Formula & Symmetry & Functional & Calculated E_g^dir [eV] & Density [g/cc] & Energy relative to the most stable decomposition products [meV atom⁻¹] \\
\hline
AgIn3Sb2Te2 & P-4m2 & HSEsol & 0.45 & 5.91 & 7 \\